First-principles data

## LaNiCuZn2 intermetallic [Imm2]
r2SCAN results
average QTAIM atomic volume of La: 21.8 Å3
average QTAIM atomic volume of Ni: 16.7 Å3
average QTAIM atomic volume of Cu: 16.2 Å3
average QTAIM atomic volume of Zn: 16.6 Å3

## lanthanum chloride La2Cl5 [P21/m]
HSE06 results
calculated smallest direct band-gap energy Eg,dir: 1.35 eV

## zinc oxide [P63mc]
r2SCAN results
dominant Raman mode frequency: 69 cm⁻¹
percent area of the most intense Raman band: 46
scattering efficiency of the strongest Raman line: 33 ×10⁻⁹ per cm per sr
summed Raman efficiency ΣS_i (all peaks): 72 ×10⁻⁹ per cm per sr
directionally averaged high-frequency permittivity: 4.44
measured: ZnO (wurtzite, P63mc): electronic permittivity = 3.72 (low temperature)

## rubidium indium hydride RbInH2 [Pnma]
r2SCAN results
Vzz(Rb): 3.07 ×10²¹ V/m²
ηQ(Rb): 0.14
size of the Rb NMR quadrupolar coupling CQ: 9.90 MHz
position of the highest-frequency peak in the rubidium NQR spectrum: 4.97 MHz
Vzz(In): 7.35 ×10²¹ V/m²
ηQ(In): 0.23